Computed values

Task: estimate the PET-OMat-S (machine-learned potential) result for SrMgGa [Pnma].
Answer: Debye temperature derived from elastic moduli 229.4 K

Q: What does HISS give for TiCu2Sb [P4/mmm]?
A: The Debye temperature derived from elastic moduli is 377.0 K.

Task: estimate the DFT (PBEsol) result for Ca<sub>3</sub>STe<sub>2</sub> [I4/mmm, no. 139].
Answer: Debye temperature derived from elastic moduli 291.9 K

Task: estimate the DFT (PBEsol) result for TlHfS<sub>2</sub>Cl [P2<sub>1</sub>/m, no. 11].
Answer: Debye temperature derived from elastic moduli 158.1 K

Q: What does DFT (PBEsol) give for CoSnAl2 [Cmcm] (on the lattice of CoGaAl2)?
A: The Debye temperature derived from elastic moduli is 414.2 K.